DFT results

When ScInSe2 (R-3m) is calculated with r2SCAN+rVV10, the hole mass (in the ab plane) is 0.42 m_e and the hole mass (along c) is 0.11 m_e.
We ran r²SCAN on In2AlN3 (Cmc21) and found that its formation energy is -0.57 eV/atom.
When YRuB (P-6m2) is calculated with r²SCAN, the resistivity times mean free path along worst axis is 18.7 ×10⁻¹⁶ Ω m².
When Ca3Mg (P63/mmc) is calculated with r²SCAN, the absorption of a small sphere in water (400 to 700 nm) is 63 μm²/μm³ and the absorption of a small sphere in water (700 to 1350 nm) is 4.1 μm²/μm³.
We ran r²SCAN on the (10-11) Ti3Co4Cu surface (R-3m) and found that its surface energy is 2.64 J/m2.
When Ti4CrZn3 (P4/mmm) is calculated with r²SCAN, the plasma frequency is 2.73 eV, the rms Fermi velocity is 2.98 ×10⁵ m/s, the resistivity times mean free path is 20.9 ×10⁻¹⁶ Ω m², the lowest plasma frequency is 0.65 eV, the highest plasma frequency is 3.31 eV and the resistivity times mean free path along best axis is 14.3 ×10⁻¹⁶ Ω m².
When YZnSn2 (P4/nmm) is calculated with r2SCAN+SOC, the volume is 23.2 Å³/atom.
We ran r²SCAN on GaAl3PAs3 (Amm2) and found that its lowest optical phonon at the zone centre (negative if imaginary) is 76.86 cm⁻¹, its mean lattice thermal conductivity at 300 K is 47.13 W/(m K) and its mean lattice thermal conductivity at 300 K with a single isotope of each element is 47.93 W/(m K).